First-principles data

* Sr2Ni4SbAs3 (#115): r²SCAN formation energy relative to the convex hull 69 meV atom⁻¹, cohesive energy (E_coh) 3.97 eV per atom, DOS at the Fermi level 0.61 per eV per atom, bare electronic specific heat coefficient γ 14.3 mJ/(mol K²), crystallographic density Dx 6.96 g/cc, ΔEf with SOC -0.633 eV per atom
* Y2Ni2Si (#15): r²SCAN formation energy relative to the convex hull 20 meV atom⁻¹, cohesive energy (E_coh) 5.08 eV per atom, DOS at the Fermi level 0.61 per eV per atom, bare electronic specific heat coefficient γ 7.15 mJ/(mol K²), crystallographic density Dx 6.05 g/cc
* CaAu2Sn3 (#12): r²SCAN formation energy relative to the convex hull 55 meV atom⁻¹, cohesive energy (E_coh) 3.51 eV per atom, DOS at the Fermi level 0.37 per eV per atom, bare electronic specific heat coefficient γ 5.28 mJ/(mol K²), crystallographic density Dx 8.95 g/cc, ΔEf with SOC -0.405 eV per atom
* Ni2VTeSe2 (P21/m): r2SCAN+rVV10 formation energy relative to the convex hull 77 meV atom⁻¹, cohesive energy (E_coh) 4.26 eV per atom, DOS at the Fermi level 0.44 per eV per atom, bare electronic specific heat coefficient γ 6.30 mJ/(mol K²), crystallographic density Dx 6.44 g/cc, ΔEf with SOC -0.482 eV per atom
* Y2Pt4Ga3Sn (#115): r²SCAN formation energy relative to the convex hull 31 meV atom⁻¹, cohesive energy (E_coh) 5.27 eV per atom, DOS at the Fermi level 0.34 per eV per atom, bare electronic specific heat coefficient γ 8.0 mJ/(mol K²), crystallographic density Dx 11.27 g/cc, ΔEf with SOC -0.981 eV per atom
* Au5InSb (#123): r²SCAN formation energy relative to the convex hull 70 meV atom⁻¹, cohesive energy (E_coh) 3.18 eV per atom, DOS at the Fermi level 0.32 per eV per atom, bare electronic specific heat coefficient γ 5.25 mJ/(mol K²), crystallographic density Dx 14.26 g/cc, ΔEf with SOC -0.021 eV per atom
* AcCuPu2N4 (#63): r²SCAN formation energy relative to the convex hull 0.0 meV atom⁻¹, cohesive energy (E_coh) 5.36 eV per atom, DOS at the Fermi level 0.14 per eV per atom, bare electronic specific heat coefficient γ 2.72 mJ/(mol K²), crystallographic density Dx 11.58 g/cc, ΔEf with SOC -1.257 eV per atom
* Ba5Au2In (#140): r²SCAN formation energy relative to the convex hull 1 meV atom⁻¹, cohesive energy (E_coh) 3.00 eV per atom, DOS at the Fermi level 0.87 per eV per atom, bare electronic specific heat coefficient γ 16.48 mJ/(mol K²), crystallographic density Dx 6.14 g/cc, ΔEf with SOC -0.580 eV per atom